DFT results

Within r²SCAN+rVV10 with HSE06 band edges, carbon replacing arsenic (C_As) in InHgAsSe (R3m) (in the growth that favours it most) is found to have a formation energy with the Fermi level at midgap of 3.59 eV. A zinc vacancy defect (Vac_Zn) in Zn₂K₃F₇ (I4/mmm) (in the growth that favours it most) was studied in r²SCAN with HSE06 band edges (remark: further charges may be stable), where its formation energy with the Fermi level at midgap equals -1.37 eV.